A (001)-oriented surface of strontium gallium tantalate in I4/m was studied in r2SCAN+rVV10 (remark: from the mean of two faces 2.2 eV apart; about 1.9 eV more on a face of like energy), where its surface semilocal electron affinity equals 0.80 eV and its surface semilocal ionisation energy equals 5.42 eV.
Within r2SCAN+rVV10, the (010) surface of InAsSe3 in Cmc21 is found to have a surface semilocal electron affinity of 4.81 eV and a surface semilocal ionisation energy of 5.71 eV.